Computed values

| Formula | Symmetry | Functional | Result |
|---|---|---|---|
| Ti4AlC2S | P-6m2 | r2SCAN meta-GGA | single-crystal elastic constant C11 343 GPa; single-crystal elastic constant C12 72.2 GPa; single-crystal elastic constant C13 77.5 GPa; single-crystal elastic constant C33 317 GPa; single-crystal elastic constant C44 136 GPa |
| triclinic C₂₀H₂₀Cl₂CoN₄O₁₀ | P1̄, #2 | r2SCAN+rVV10 | single-crystal elastic constant C45 8.2 GPa; single-crystal elastic constant C46 3.4 GPa; single-crystal elastic constant C56 3.1 GPa |